Sr2BN2Cl in Pnma was studied in r2SCAN meta-GGA, where its elastic stiffness constant C11 equals 81.2 GPa, its elastic stiffness constant C12 equals 37.7 GPa, its elastic stiffness constant C13 equals 54.1 GPa, its elastic stiffness constant C22 equals 84.7 GPa, its elastic stiffness constant C23 equals 39.4 GPa and its elastic stiffness constant C33 equals 86.9 GPa.

Within r2SCAN+rVV10, (C6H4O2)(C6I2F4) in No. 2 is found to have an elastic stiffness constant C44 of 9.1 GPa, an elastic stiffness constant C55 of 11.4 GPa, an elastic stiffness constant C66 of 5.6 GPa, an elastic stiffness constant C14 of -5.3 GPa, an elastic stiffness constant C15 of 8.5 GPa and an elastic stiffness constant C16 of -3.9 GPa.

Y5Te5S2 in No. 12 was studied in r2SCAN+rVV10, where its elastic stiffness constant C44 equals 21.8 GPa, its elastic stiffness constant C55 equals 24.2 GPa, its elastic stiffness constant C66 equals 50.1 GPa, its elastic stiffness constant C15 equals -4.5 GPa, its elastic stiffness constant C25 equals -0.7 GPa and its elastic stiffness constant C35 equals -3.1 GPa.

Cr4GeSe8 in No. 166 was studied in r2SCAN meta-GGA, where its elastic stiffness constant C11 equals 95.8 GPa, its elastic stiffness constant C12 equals 28.6 GPa, its elastic stiffness constant C13 equals 29.2 GPa, its elastic stiffness constant C33 equals 48.3 GPa, its elastic stiffness constant C44 equals 25.6 GPa and its elastic stiffness constant C14 equals -7.2 GPa.